Crystal; Space group; Theory; Result
SrY3S4; Cmmm; DFT-r2SCAN; "energy above hull 38 meV/atom; cohesive energy 5.52 eV/atom; states at Fermi level 0.39 per eV per atom; unenhanced Sommerfeld coefficient 7.36 mJ/(mol K²); density 4.48 g/cm³"
TiCuAuIn; F-43m, cubic; DFT-r2SCAN; "energy above hull 66 meV/atom; cohesive energy 3.83 eV/atom; states at Fermi level 0.42 per eV per atom; unenhanced Sommerfeld coefficient 4.00 mJ/(mol K²); density 10.56 g/cm³; formation energy with spin-orbit coupling -0.245 eV/atom"
Ta₃Se₂; I4/mmm, tetragonal; r2SCAN+rVV10, quasi-harmonic to first order, at constant pressure, with the electrons' part, if any; heat capacity at constant pressure at 300 K by r2SCAN 121.5 J/(mol K)
MoIr; P4/mmm; DFT-r2SCAN; "energy above hull 22 meV/atom; cohesive energy 6.69 eV/atom; states at Fermi level 0.45 per eV per atom; unenhanced Sommerfeld coefficient 2.12 mJ/(mol K²); density 16.22 g/cm³; formation energy with spin-orbit coupling -0.317 eV/atom"
Sc₂Pt₄Al₃; Cmce, orthorhombic; DFT-r2SCAN; "energy above hull 31 meV/atom; cohesive energy 5.82 eV/atom; states at Fermi level 0.41 per eV per atom; unenhanced Sommerfeld coefficient 8.64 mJ/(mol K²); density 10.62 g/cm³; formation energy with spin-orbit coupling -1.190 eV/atom"
tetragonal CrB; I41/amd; PBEsol+DMFT; electronic heat capacity coefficient γ 2.926 mJ/(mol K²)
Hf3NiAu2Al3; P-62m; DFT-r2SCAN; "energy above hull 0.0 meV/atom; cohesive energy 5.26 eV/atom; states at Fermi level 0.33 per eV per atom; unenhanced Sommerfeld coefficient 6.93 mJ/(mol K²); density 11.43 g/cm³; formation energy with spin-orbit coupling -0.703 eV/atom"
La₂Co; Pnma, orthorhombic; DFT-r2SCAN; "energy above hull 30 meV/atom; cohesive energy 4.23 eV/atom; states at Fermi level 0.84 per eV per atom; unenhanced Sommerfeld coefficient 5.94 mJ/(mol K²); density 7.03 g/cm³"
Nb₂BS MAX phase; -; r2SCAN, harmonic, at constant volume; harmonic heat capacity at 298 K by r2SCAN 80.0 J/(mol K)
CaPd₂SiAs; I4mm, tetragonal; DFT-r2SCAN; "energy above hull 74 meV/atom; cohesive energy 4.42 eV/atom; states at Fermi level 0.43 per eV per atom; unenhanced Sommerfeld coefficient 5.05 mJ/(mol K²); density 6.58 g/cm³"
NbV₃C₂As₂; P3m1, trigonal; DFT-r2SCAN; "energy above hull 41 meV/atom; cohesive energy 5.81 eV/atom; states at Fermi level 0.51 per eV per atom; unenhanced Sommerfeld coefficient 9.52 mJ/(mol K²); density 7.00 g/cm³"
Sc₂PdGa; Pmma, orthorhombic; DFT-r2SCAN; "energy above hull 1 meV/atom; cohesive energy 4.54 eV/atom; states at Fermi level 0.51 per eV per atom; unenhanced Sommerfeld coefficient 4.80 mJ/(mol K²); density 6.03 g/cm³"